| crystal | space group | case | method | remark | defect formation energy E^f for a mid-gap Fermi level [eV] |
|---|---|---|---|---|---|
| MgPt3O6 | Cmmm, #65 | substitutional sulfur on the oxygen site (SO), 8p site at (0.21, 0.37, 0), in equilibrium with the host's decomposition products | r²SCAN with HSE06 band edges | - | 4.43 |
| wurtz-stannite Cu2HgSiS4 | - | substitutional aluminum on the silicon site (AlSi), growth conditions giving the lowest defect formation energy | r²SCAN with HSE06 band edges | - | 0.35 |
| B6O | R-3m, #166 | oxygen vacancy (VO), growth conditions giving the lowest defect formation energy | r²SCAN with HSE06 band edges | - | 0.74 |
| breyite (CaSiO3) | P-1, #2 | substitutional lanthanum on the calcium site (LaCa), 2i, frac. coords. 0.41 0.77 0.35, growth conditions minimizing the defect's E_form | r²SCAN with HSE06 band edges | further charges may be stable | -0.69 |
| Ba2YTaO6 | I4/m | Ba vacancy, in the growth that favours it most | r²SCAN with HSE06 band edges | further charges may be stable | 0.14 |
| beta-Si3N4 | P63/m | Mg on Si's site, in the growth that favours it most | r²SCAN with HSE06 band edges | further charges may be stable | 1.86 |
| Bi6HfO8(PO4)2 | C2, #5 | oxygen vacancy (VO), Wyckoff site 2b, x = 0, y = 0.76, z = 0.5, growth conditions minimizing the defect formation energy | r²SCAN with HSE06 band edges | further charges may be stable | 0.35 |
| Si2ON2 | Cmc21, #36 | substitutional vanadium on the silicon site, growth conditions giving the lowest defect formation energy | r²SCAN with HSE06 band edges | - | 1.97 |
| Ba2Bi2O5 | P21/c, #14 | barium vacancy (VBa), growth conditions giving the lowest defect formation energy | r²SCAN with HSE06 band edges | - | 0.96 |
| BaGeTeO6 | P-6c2 | interstitial Te, in the growth that favours it most | r²SCAN with HSE06 band edges | - | 2.98 |
| AgCuGa2Te2Se2 | C2 | Ga vacancy, site 2b at 0 0.27 0.5, in the growth that favours it most | r²SCAN+rVV10 with HSE06 band edges | further charges may be stable | 1.62 |
| SrS3 | Aea2 | P on S's site, site 4a at 0 0 0.46, in the growth that favours it most | r²SCAN+rVV10 with HSE06 band edges | - | 1.81 |